Computed values

orthorhombic BaH2 by RPBE -> volume of the conventional unit cell 233.5 Å³, number of formula units Z 4